| compound | symmetry | system | observed | functional | remark | result |
|---|---|---|---|---|---|---|
| copper thallium telluride CuTlTe$_{2}$ | I$\bar{4}$2d | -0.5% biaxial strain in the (001) plane | - | r2SCAN | - | lowest Γ-point phonon frequency excluding acoustic modes (imaginary reported as negative) 37.71 1/cm |
| CaZrMn4Si4 | P4/mmm | - | - | r2SCAN | - | D$_{calc}$ 5.03 g/cm3; formation energy ΔE$_{cp}$ relative to the most competing phases 45 meV/atom; cohesive energy E$_{c}$ 4.45 eV per atom; electronic density of states at the Fermi level N(E$_{F}$) 0.36 per eV per atom |
| CuGeAsS | R3m | - | - | HSE06 | - | calculated smallest direct gap 0.45 eV |
| intermetallic V$_{11}$Fe | Immm | - | - | PBEsol | - | θ$_{D}$ from elastic constants 375.1 K |
| YPdGe | Imm2 | neutral Ge vacancy, site 4d at 0 0.09 0.7, Ge-rich | - | r2SCAN | - | formation energy without structural relaxation 2.69 eV; Δμ$_{tot}$ 0.0 Bohr magnetons |
| strontium zinc tantalum oxide Sr$_{2}$ZnTaO$_{6}$ | P2$_{1}$/c | - | - | r2SCAN | - | plasma frequency ω$_{p}$ 2.00 eV; RMS Fermi velocity 2.54 ×10⁵ m/s; product of resistivity and mean free path 35.5 ×10⁻¹⁶ Ω m²; ħω_p,min 1.96 eV; maximum plasma frequency 2.02 eV; best-axis ρλ 34.5 ×10⁻¹⁶ Ω m² |
| lead titanium oxide PbTiO$_{3}$ | Pbcm | - | PbTiO3 (macedonite, tetragonal perovskite, P4mm): density = 7.82 g/cm³ | r2SCAN | - | D$_{calc}$ 5.93 g/cm3; formation energy ΔE$_{cp}$ relative to the most competing phases 54 meV/atom; cohesive energy E$_{c}$ 5.70 eV per atom |
| silver indium tin telluride AgInSnTe$_{4}$ | I$\bar{4}$ | - | - | HSE06 | - | high-frequency dielectric constant 9.59; n 3.10; double refraction 0.036; reflectivity below the band gap 0.262; electronic polarizability volume 42.2 Å³ per formula unit |
| PuBr$_{3}$·6H$_{2}$O | P2/c | - | - | r2SCAN+rVV10 shifted to the HSE06 gap | - | optical absorption edge at 1 μm⁻¹ (direct transitions only) 4.23 eV; calculated absorption onset relative to the band gap 0.67 eV; optical absorption edge at 10 μm⁻¹ (direct transitions only) 6.42 eV; α$_{dir}$(589 nm) 0.00 per μm; ideal solar cell efficiency for a 0.5 μm thick absorber with direct absorption only 0.2 % |
| strontium silver vanadium sulfide SrAg$_{2}$VS$_{4}$ | I222 | - | - | r2SCAN | - | volume dependence of the magnetic moment, ∂ln m/∂ln V -0.54; bulk modulus under hydrostatic loading 49.1 GPa |
| silver indium antimonide Ag$_{8}$In$_{3}$Sb | R3m | - | - | r2SCAN | doubtful: the k-mesh, or the interpolation on it, may be too coarse | electronic DOS in a window of about ±0.4 eV centered on the Fermi energy 0.268 states/eV per atom |
| intermetallic Mg$_{14}$AgSn | P4/mmm | - | - | r2SCAN | - | calculated E$_{g}$ (with SOC) 0.00 eV |
| Ca2Ir5Ga4 | Fmmm | - | - | r2SCAN | - | CIELAB lightness L* 78; colour parameter a* 3; color parameter b* 5; chroma in the CIE L*a*b* colour space 6 |
| magnesium indium vanadium oxide MgInVO$_{4}$ | P4$_{1}$22 | - | - | r2SCAN+U | - | bulk modulus B$_{0}$ 171 GPa |
| (Y$_{x}$Lu$_{1-x}$)$_{2}$O$_{3}$ (x = 0.896) | Ia$\bar{3}$ | randomly mixed alloy | - | r2SCAN | - | ΔH$_{mix}$ 1.1 meV/atom; interaction parameter of mixing Ω$_{mix}$ 0.030 eV per shared site; D$_{calc}$ 5.46 g/cm3; relative excess volume V^E/V$_{Vegard}$ 0.0 % |
| scandium zinc silicide Sc$_{3}$Zn$_{2}$Si$_{3}$ | Cmcm | - | - | r2SCAN | - | electric field gradient V$_{zz}$ at Zn 1.97 ×10²¹ V/m²; (V$_{xx}$ − V$_{yy}$)/V$_{zz}$ at the Zn site 0.97; Zn quadrupolar coupling magnitude 5.82 MHz; Zn NQR frequency ν$_{NQR}$ (highest line) 1.55 MHz |
| intermetallic Fe$_{2}$Pd | Fd$\bar{3}$m | - | - | r2SCAN | - | ΔH$_{f}$ -0.01 eV per atom |
| thorium cobalt carbide Th$_{2}$CoC | Cmcm | (010) face, no spin | - | r2SCAN | - | specific surface energy 0.92 J/m² |
| RbK2CrCl6 | P21/c | - | - | r2SCAN+U+rVV10 | - | E_above_hull 36 meV/atom; D$_{calc}$ 2.53 g/cm3 |
| Cu$_{2}$MnGeSe$_{4}$ | I$\bar{4}$2m | Ag at the Cu position ($\mathrm{Ag_{Cu}}$), 1 in 8 | - | LDA | - | electronic DOS in a window of about ±0.4 eV centered on the Fermi energy 0.223 states/eV per atom; degree of spin polarisation around E$_{F}$ 13.85 %; net spin magnetic moment per cell 19.08 Bohr magnetons; maximum site-projected spin moment 4.436 Bohr magnetons |
| SrGeO3 | Pm-3m | - | - | r2SCAN | - | average linear TEC at T = 1000 K 14.1 ppm/K; average linear TEC at T = 1300 K 14.2 ppm/K |
| PdCu4Sb | F-43m | - | - | r2SCAN | - | Im ε$_{inter}$ at ħω = 3 eV 11; Im ε$_{inter}$ at ħω = 5 eV 7.7 |
| copper niobium sulfide CuNb$_{2}$S$_{6}$ | P$\bar{1}$ | - | - | MACE-MPA-0 (machine-learned potential) | - | bulk modulus B$_{0}$ 34 GPa |
| lithium iron oxide LiFe$_{3}$O$_{4}$ | P$\bar{1}$ | - | - | r2SCAN+U | - | number of electrons in occupied 3d states per Fe atom 6.0; occupied Fe 3d band center relative to the valence band maximum -4.84 eV; number of electrons in occupied 2p states per O atom 5.3; occupied O 2p band center relative to the valence band maximum -4.35 eV |
| CsKO2 | C2/c | - | - | PBEsol | - | calculated band gap 2.12 eV |
| intermetallic La$_{4}$PdPt$_{3}$ | Pmm2 | - | - | r2SCAN | - | density of states at the Fermi energy 0.73 per eV per atom |
| LiY | Cmcm | - | - | r2SCAN | the magnetic order is undecided | net magnetic moment μ 0.34 Bohr magnetons per atom |
| HfSiO4 | I41/amd | Si on Hf's site next to interstitial H | - | r2SCAN | some electrons of Si_Hf–H_i(-3) may be the host's own | trap level E$_{t}$ − E$_{v}$ (1−/3−) 5.89 eV |
| LiCdBN$_{2}$ | I$\bar{4}$m2 | - | - | TASK | - | m$_{h}$* (harmonic average over directions) 0.919 m₀ |
| InNi4Tm | No. 216 | (110) slab, half a plane of Ni termination above TmNi2In | - | r2SCAN | - | out-of-plane displacement of outer nickel atoms (positive away from the slab centre) -0.30 Å |
| orpiment (As$_{2}$S$_{3}$) | P2$_{1}$/c | P at the S position ($\mathrm{P_{S}}$), site 4e at 0.17 0.1 0.15, in the growth that favours it most | - | r2SCAN+rVV10 with HSE06 band edges | - | ΔE$_{f}$(q = +1) with the Fermi energy at the VBM 1.29 eV; ΔE$_{f}$(q = 0) with the Fermi energy at the VBM 1.80 eV; ΔE$_{f}$(q = -1) with the Fermi energy at the VBM 3.05 eV |
| intermetallic Hf$_{4}$Mn$_{3}$Co | P2/m | - | - | r2SCAN | - | Co-site μ$_{spin}$ magnitude (incl. SOC) 1.49 Bohr magnetons |